AM05 run on CaWO4 (P2/c) finished: unit cell volume (12 atoms) = 154.9 Å³
r2SCAN meta-GGA run on LiMg2H5 (Cmcm) finished: volume of the conventional unit cell = 345.6 Å³, number of formula units Z = 4
MACE-MPA-0 (machine-learned potential) run on beta-copper(II) pyrovanadate (remark: not the ground state) finished: unit cell volume (44 atoms) = 634.8 Å³, volume per atom = 14.43 Å³
DFT (PBEsol) run on Li2SnO2 (P-3m1) finished: cell volume V = 57.17 Å³, number of formula units Z = 1, volume per atom = 11.43 Å³
DFT (PBE) run on TaRuCo2 (P4/mmm) finished: cell volume V = 52.07 Å³, number of atoms in the cell = 4
r2SCAN meta-GGA run on Ba2NiRh (R3m) finished: volume of the unit cell (hexagonal axes, 12 atoms) = 409.3 Å³, volume per atom = 34.11 Å³
r2SCAN meta-GGA run on Tl3TaSe2S2 (Fmm2) finished: unit cell volume (32 atoms) = 974.4 Å³
DFT (PBE) run on Heusler Pd2MnGe finished: unit-cell volume (16 atoms) = 240.8 Å³, volume per atom = 15.05 Å³